Q: What does r2SCAN+rVV10 give for AgCdTeI (space group P3m1)?
A: The V/N is 34.8 A^3/atom.

Q: What does SOGGA11 give for Ti2GaC (space group R3m)?
A: The V/N is 14.3 A^3/atom.

Q: What does EAM (force field) give for Ta2TiNi6Al3 (space group No. 71)?
A: The V/N is 13.8 A^3/atom.

Q: What does r2SCAN+rVV10 give for K2AtF (space group No. 129)?
A: The V/N is 31.4 A^3/atom.

Q: What does r²SCAN give for CaMgAu2Ga2 (space group P-3m1)?
A: The V/N is 20.1 A^3/atom.

Q: What does r²SCAN give for ScFe4Si2 (space group No. 58)?
A: The V/N is 13.2 A^3/atom.

Task: estimate the r²SCAN result for IrPTe (space group P213).
Answer: V/N 18.6 A^3/atom

Q: What does r2SCAN+rVV10 give for Hf2SbTe2 (space group No. 11)?
A: The V/N is 27.9 A^3/atom.